Calculated properties

| compound | space group | system | theory | result |
|---|---|---|---|---|
| Sc7NCl12 | R-3, No. 148 | - | r2SCAN | net magnetic moment 0.00 μB per atom |
| delafossite LaCuO2 | R-3m | C on O's site | r2SCAN with HSE06 band edges | emission width at 300 K (hole capture at charge -1) 0.43 eV |
| rubidium uranium chloride RbUCl6 | R-3m, No. 166 | - | r2SCAN+U | distance to the next valence band of its spin 0.00 eV |
| Bi3Sr6IBr2 | C2/m, No. 12 | - | PBEsol | longitudinal speed of sound in a polycrystal 2.753 km/s; transverse speed of sound in a polycrystal 1.564 km/s; elastic Debye temperature 154.8 K |
| calcium magnesium molybdenum oxide Ca2MgMoO6 | P2_1/c, No. 14 | electron carriers | r2SCAN with spin–orbit coupling | highest power factor over relaxation time (300 K) 16 ×10¹⁰ W/(m K² s); highest power factor over relaxation time (600 K) 29 ×10¹⁰ W/(m K² s); highest power factor over relaxation time (900 K) 31 ×10¹⁰ W/(m K² s) |
| Mn-Co compound MnCo3 | Pm-3m, No. 221 | - | r2SCAN | lowest optical phonon at the zone centre (negative if imaginary) 204.4 cm⁻¹ |
| RbPdS2O8 | P-1, No. 2 | - | r2SCAN with spin–orbit coupling | orbital moments (spins along [0.22 0.42 1], Pd) 0.064 μB; orbital moments (spins along [1 −0.79 0.12], Pd) -0.001 μB |
| Ba-Au-Zn-Ga compound BaAuZn2Ga | I4mm, No. 107 | - | r2SCAN+rVV10 | density of states within about 0.2 eV of the Fermi level 0.506 states/eV per atom |
| Gd2NCl3 | Pbcn | - | r2SCAN | electrons per atom (filled shells, Gd 5d) 1.5; band centre from the valence band top (filled shells, Gd 5d) -2.23 eV; electrons per atom (filled shells, Gd 4f) 7.1; band centre from the valence band top (filled shells, Gd 4f) -3.28 eV; electrons per atom (filled shells, N 2p) 4.0; band centre from the valence band top (filled shells, N 2p) -0.58 eV |
| In2GeTe | I-42d, No. 122 | -1.6% biaxial strain parallel to (001) | vdW-DF-cx | energy relative to the unstrained cell 2.704 meV/atom; mean in-plane stress, positive in tension -0.910 GPa |
| C8H5FeNO2S | P2_1/m, No. 11 | - | r2SCAN+rVV10 | bulk modulus 12 GPa |
| CoSbP2O8 | P-1, No. 2 | - | r2SCAN+U | energy above hull 60 meV/atom; density 4.11 g/cm³; formation energy with spin-orbit coupling -2.041 eV/atom |
| WC-type ruthenium monoboride | - | Co dopant on a Ru site (Co_Ru), 1 of 18 replaced | HSEsol | density of states within about 0.4 eV of the Fermi level 0.225 states/eV per atom |
| nickel copper germanide Ni3Cu4Ge2 | P-62m, No. 189 | - | r2SCAN | interband ε2 (3 eV) 10; interband ε2 (5 eV) 9.1 |
| ThFe3MnBi3O12 | R3, No. 146 | - | r2SCAN | largest atomic moment 3.84 μB; magnetisation 0.00 T; lead of parallel spins over the best other order -204.3 meV per magnetic atom |
| calcium tin germanide Ca2SnGe2 | P4/mbm, No. 127 | 119Sn Mössbauer resonance | r2SCAN | isomer shift against CaSnO3 or SnO2 (Sn) 2.36 mm/s; quadrupole splitting (Sn) 1.49 mm/s; field gradient Vzz (Sn) -17.9 ×10²¹ V/m²; field gradient's asymmetry (Sn) 0.00 |